DFT results

formula & symmetry & system & method & remark & result \\
\hline
La₂NiGa₁₀ & I4/mmm & +2% biaxial strain in the (100) plane & PET-OMAD-S (machine-learned potential) & - & cell volume per atom 19 A^3/atom \\
Rh2PtCu & I-4m2 & - & DFT (r2SCAN) & - & electronic density of states at the Fermi level N(E_F) 0.75 per eV per atom \\
BiPaCl8 & Pnma & (111) surface & r2SCAN+rVV10 & - & surface energy per unit area 0.1 J m⁻² \\
NiRu2Pt8 & C2/m & - & DFT (r2SCAN) & - & electronic density of states at the Fermi level N(E_F) 1.15 per eV per atom \\
TmPdGa₂ & Cmcm & - & DFT (r2SCAN) & - & resistivity–mean free path product along the worst axis 17.2 ×10⁻¹⁶ Ω m² \\
Cs₂Ag₂NpTe₄ & C2/m & - & hybrid DFT (HSE06) & - & calculated energy band gap 0.7 eV \\
rock-salt lanthanum phosphide & Fm3̄m & point defect O_P, in the growth that favours it most & r2SCAN+rVV10 with HSE06 band edges & - & formation energy in the +1 charge state with the Fermi level at the valence band maximum -0.04 eV; formation energy in the 0 charge state with the Fermi level at the valence band maximum 0.08 eV \\
Hf₂TiC₃ & P3̄m1 & - & DFT (r2SCAN) & - & intensity reflection coefficient at 450 nm 39 %; intensity reflection coefficient at 550 nm 44 %; intensity reflection coefficient at 633 nm 45 %; intensity reflection coefficient at 650 nm 46 % \\
Ti₆MoWGe₄ & C2/m & - & optB88-vdW & - & D(E) averaged from about 0.4 eV below to about 0.4 eV above E_F 0.704 states/eV per atom \\
Ni₁₂Al₃Sn & P4/mmm & - & DFT (r2SCAN) & - & Drude plasma energy ħΩ_p 3.32 eV; root-mean-square Fermi velocity 3.01 ×10⁵ m/s; ρλ 16.6 ×10⁻¹⁶ Ω m²; lowest Drude plasma frequency 2.94 eV; maximum plasma energy ħω_p 3.49 eV; electrical resistivity times electron mean free path (ρ·λ) for transport along the best axis 14.8 ×10⁻¹⁶ Ω m² \\
Ba2EuSb2 & P-3m1 & - & DFT (r2SCAN) & - & formation energy per atom -1.2 eV/atom \\
FeBrCl & Cmc2₁ & carriers: electrons & hybrid DFT (HSE06) & or more, without spin-orbit coupling & largest principal electron effective mass (HSE06) 50 m₀ \\
VZn2In & P4/mmm & - & DFT (r2SCAN) & - & V_zz at the V nucleus 1.22 ×10²¹ V/m²; quadrupole asymmetry parameter for vanadium 0.00; V quadrupolar coupling magnitude 1.53 MHz; maximum vanadium nuclear quadrupole resonance (NQR) frequency 0.328 MHz; V_zz at the Zn nucleus 3.23 ×10²¹ V/m²; quadrupole asymmetry parameter for zinc 0.60 \\
Sn2GeSi5 & P3m1 & +1.6% biaxial strain in the (0001) plane & PET-OMat-S (machine-learned potential) & without LO-TO splitting & top zone-centre optical mode 440 1/cm \\
RbTl2TaCl8 & P2/m & - & r2SCAN+rVV10 shifted to the HSE06 gap & - & calculated excess of the optical onset over the energy gap 0.06 eV; direct optical absorption onset E_onset at 10 μm⁻¹ 2.56 eV; absorption coefficient at 589 nm from direct transitions 0.00 per μm; ideal solar cell efficiency η (thickness L = 0.5 μm, direct absorption) 15.2 % \\
Pb₃Nb₄O₁₃ & R3m & - & DFT (r2SCAN) & - & O 2p PDOS per atom integrated over occupied states 4.9; O 2p-band center vs. VBM (occupied states) -2.38 eV \\